{"compound": "L12 SnPd3", "space_group": "Pm-3m", "method": "DFT-LDA", "unit cell volume (Z = 1) [Å³]": 61.10}
{"compound": "C3Cl6", "space_group": "Cm", "method": "r²SCAN+rVV10", "unit cell volume (18 atoms) [Å³]": 376.4, "volume per atom [Å³]": 20.91}
{"compound": "GeBiSbSe4", "space_group": "I-4m2", "method": "MACE-MPA-0 (machine-learned potential)", "unit cell volume [Å³]": 381.0, "number of atoms in the cell": 14}
{"compound": "BaTeI", "space_group": "C2/m", "method": "rev-vdW-DF2", "unit cell volume (12 atoms) [Å³]": 471.6}
{"compound": "ZrSi3Ge4", "space_group": "P3m1", "method": "PET-OMat-S (machine-learned potential)", "unit cell volume (Z = 1) [Å³]": 188.8}
{"compound": "W2Cd5ZnN8", "space_group": "P1", "method": "DFT (r2SCAN)", "unit cell volume [Å³]": 237.7, "number of formula units Z": 1, "volume per atom [Å³]": 14.86}
{"compound": "CaGa5", "space_group": "P-6m2", "method": "DFT-LDA", "unit cell volume [Å³]": 118.5, "number of formula units Z": 1}
{"compound": "Hg2Na2TeSe", "space_group": "C2/m", "method": "optPBE-vdW", "unit cell volume (24 atoms) [Å³]": 768.9}